1. monoclinic hafnium oxide [No. 14], pair made of a tungsten-on-hafnium substitution and a sulfur-on-oxygen substitution (W(Hf)–S(O)): PBE0 (remark: S_O–W_Hf(+8) may not be converged; S_O–W_Hf(+6) may not be converged; the host may rearrange around S_O–W_Hf(+6); the host may rearrange around S_O–W_Hf(+8); a level of S_O–W_Hf may be missing) transition level above valence band (+8/+6) 1.04 eV